Crystal; Space group; Method; Result
MgScRhPt; F-43m; DFT (r2SCAN); unit cell volume (16 atoms) 256.1 Å³
bowieite (Rh₂S₃); -; OFR2; "unit-cell volume 311.4 Å³; number of formula units Z 4"
tetragonal CaAg₅In; No. 119; LAK; "unit cell volume 311.3 Å³; number of formula units Z 2"
SrAgGe3; I4mm; r²SCAN+rVV10; "cell volume V (Z = 2) 216.2 Å³; volume per atom 21.62 Å³"
monoclinic Na₂PuCl₆; No. 12; PET-OMat-S (machine-learned potential); "unit cell volume 577.5 Å³; number of atoms in the cell 18; volume per atom 32.08 Å³"
trigonal ZrMoSe₂Te₂; No. 164; r²SCAN+rVV10; "cell volume V 149.5 Å³; number of atoms in the cell 6"
orthorhombic WC; No. 63; PET-OMat-S (machine-learned potential); "unit cell volume 93.26 Å³; number of atoms in the cell 8; volume per atom 11.66 Å³"
tetragonal Fe₂Pt₃Ni; No. 123; PET-OMat-S (machine-learned potential); "unit cell volume 82.52 Å³; number of formula units Z 1"
monoclinic AlB₂N₂P; No. 8; DFT (LDA); "unit cell volume 154.5 Å³; number of formula units Z 2"
cubic Nb₂MoNi; No. 225; PET-OMat-S (machine-learned potential); "cell volume V 254.2 Å³; number of formula units Z 4"
ScNiSi; Pnma; DFT (r2SCAN); "volume of the conventional unit cell 176.6 Å³; number of formula units Z 4"
trigonal GeSiCSn; No. 156; PET-MAD-S 1.6 (machine-learned potential); "unit cell volume 220.8 Å³; number of formula units Z 3"
Mg2YSbO6; R-3; SevenNet-l3i5 (machine-learned potential); "cell volume V (hexagonal axes) 386.8 Å³; number of formula units Z 3"
tetragonal In₈Sn; No. 139; SevenNet-l3i5 (machine-learned potential); "conventional cell volume 498.9 Å³; number of atoms in the cell 18"
orthorhombic MgRhCuIn; No. 47; DFT-PBEsol; cell volume (4 atoms) 61.84 Å³
tetragonal FeCo₃; No. 123; MEAM (force field); "volume of the unit cell 45.23 Å³; number of formula units Z 1"